## Ag₂GeSn (space group #123)
MACE-MPA-0 (machine-learned potential) results
unit cell volume: 82.46 Å³
number of formula units Z: 1
volume per atom: 20.61 Å³

## CsZr6CI14 (space group Cmce)
r2SCAN+rVV10 results
cell volume V (Z = 4): 2955 Å³

## Li2(NH2)Br (space group Pm)
HSE06+D3 results
volume of the conventional unit cell: 71.22 Å³
number of formula units Z: 1
volume per atom: 11.87 Å³

## CoKCsO₃ (space group #11)
r2SCANh results
conventional cell volume (12 atoms): 239.0 Å³

## RhNb₃ (space group #223)
DFT-PBEsol results
volume of the unit cell (Z = 2): 132.9 Å³

## ZnLiPS₄ (space group #82)
PET-OMat-S (machine-learned potential) results
unit cell volume: 307.7 Å³
number of formula units Z: 2

## Bi₂Rh₂Y (space group #59)
DFT-r2SCAN results
unit cell volume (10 atoms): 224.5 Å³
volume per atom: 22.45 Å³

## VTl₂RbSe₄ (space group #121)
r2SCAN+rVV10 results
volume of the conventional unit cell: 482.4 Å³
number of formula units Z: 2

## SnSiGe₂O₈ (space group #47)
rigid-ion Morse (force field) results
volume of the conventional unit cell: 117.4 Å³
number of atoms in the cell: 12

## rutile GeO2 (space group P42/mnm)
rigid-ion Morse (force field) results
unit cell volume (6 atoms): 56.42 Å³

## VCrO₄-III
r2SCAN+U results
conventional cell volume (24 atoms): 276.2 Å³
volume per atom: 11.51 Å³

## V₂Ta₂CN₃ (space group #187)
DFT-PBE results
volume of the conventional unit cell: 80.55 Å³
number of atoms in the cell: 8